Calculated properties

Within DFT (r2SCAN), Y2CoIr3 (space group R-3m, No. 166) is found to have a total spin moment per formula unit of 0.00 μB.
NbVNi2B2 (space group Pmn2_1, No. 31) was studied in DFT (r2SCAN), where its total spin moment per formula unit equals 0.00 μB.
Within AM05, NaTl2CrCl6 (space group P-3m1, No. 164) (remark: other calculations of this phase find no net moment) is found to have a M_tot per f.u. of 3.0 μ_B.
ScPtCoIn (space group F-43m, No. 216) was studied in DFT (r2SCAN) (remark: other calculations of this phase find no net moment), where its net moment per formula unit equals 1.17 μB.